When electrons in wurtzite-stannite Ag2ZnGeS4 is calculated with HSE06 with spin–orbit coupling, the Seebeck coefficient at 300 K (doping 1e+18 per cm³) is -294 μV/K, the Seebeck coefficient at 300 K (doping 1e+19 per cm³) is -122 μV/K and the Seebeck coefficient at 300 K (doping 1e+20 per cm³) is -32 μV/K.

We ran r²SCAN with spin–orbit coupling on holes in the valence band of hexagonal Tm<sub>2</sub>NiAs<sub>2</sub> (space group P6<sub>3</sub>/mmc) (remark: The undoped crystal's own electrons and holes change the coefficient by 10 μV/K or more up to 10²¹ per cm³ at 300 K, up to 10²¹ at 600 K and up to 10²¹ at 900 K, and the second set's often at heavier doping and lower temperature too. Those values, of which some even have their sign reversed, hang on the overlap, and on giving electrons and holes the same relaxation time. r2SCAN can close a real gap. In the DFT code and without spin-orbit coupling, HSE06 gives these bands no gap) and found that its Seebeck coefficient at 300 K (doping 1e+18 per cm³) is -10 μV/K, its Seebeck coefficient at 300 K (doping 1e+19 per cm³) is -10 μV/K, its Seebeck coefficient at 300 K (doping 1e+20 per cm³) is -9 μV/K and its Seebeck coefficient at 300 K (doping 1e+21 per cm³) is 1 μV/K.

When holes in the valence band of rhombohedral Ag<sub>3</sub>BiS<sub>3</sub> (space group R3c) is calculated with HSE06 with spin–orbit coupling, the Seebeck coefficient at 300 K (doping 1e+18 per cm³) is 403 μV/K, the Seebeck coefficient at 300 K (doping 1e+19 per cm³) is 213 μV/K and the Seebeck coefficient at 300 K (doping 1e+20 per cm³) is 69 μV/K.

When electrons in SrAg2Te2 (space group P-3m1) is calculated with r²SCAN with spin–orbit coupling, the Seebeck coefficient at 300 K (doping 1e+18 per cm³) is -248 μV/K, the Seebeck coefficient at 300 K (doping 1e+19 per cm³) is -91 μV/K and the Seebeck coefficient at 300 K (doping 1e+20 per cm³) is -26 μV/K.

When holes in the valence band of trigonal Cs<sub>2</sub>PtF<sub>6</sub> (caesium hexafluoroplatinate(IV)) (space group P-3m1) is calculated with HSE06 with spin–orbit coupling (remark: The holes are so heavy that they may hop rather than move in bands, which the calculation assumes), the Seebeck coefficient at 300 K (doping 1e+18 per cm³) is 802 μV/K, the Seebeck coefficient at 300 K (doping 1e+19 per cm³) is 603 μV/K, the Seebeck coefficient at 300 K (doping 1e+20 per cm³) is 404 μV/K and the Seebeck coefficient at 300 K (doping 1e+21 per cm³) is 199 μV/K.

We ran r²SCAN with spin–orbit coupling on electrons in Sr4AsNTe (space group Cmcm) (remark: The undoped crystal's own electrons and holes change the coefficient by 10 μV/K or more up to 10¹⁸ per cm³ at 900 K, and the second set's often at heavier doping and lower temperature too. Those values hang on the gap, and on giving electrons and holes the same relaxation time. r2SCAN usually makes a gap too narrow. HSE06 gives these bands a gap of 1.13 eV) and found that its Seebeck coefficient at 300 K (doping 1e+18 per cm³) is -370 μV/K, its Seebeck coefficient at 300 K (doping 1e+19 per cm³) is -183 μV/K and its Seebeck coefficient at 300 K (doping 1e+20 per cm³) is -55 μV/K.

When electrons in the conduction band of monoclinic In<sub>4</sub>P<sub>6</sub>N<sub>12</sub>S (space group Cm) is calculated with HSE06 with spin–orbit coupling, the Seebeck coefficient at 300 K (doping 1e+18 per cm³) is -557 μV/K, the Seebeck coefficient at 300 K (doping 1e+19 per cm³) is -362 μV/K, the Seebeck coefficient at 300 K (doping 1e+20 per cm³) is -190 μV/K and the Seebeck coefficient at 300 K (doping 1e+21 per cm³) is -84 μV/K.

When electrons in the conduction band of rhombohedral Sr<sub>6</sub>CaHf(BO<sub>3</sub>)<sub>6</sub> (space group R-3) is calculated with HSE06 with spin–orbit coupling, the Seebeck coefficient at 300 K (doping 1e+18 per cm³) is -454 μV/K, the Seebeck coefficient at 300 K (doping 1e+19 per cm³) is -260 μV/K, the Seebeck coefficient at 300 K (doping 1e+20 per cm³) is -98 μV/K and the Seebeck coefficient at 300 K (doping 1e+21 per cm³) is -48 μV/K.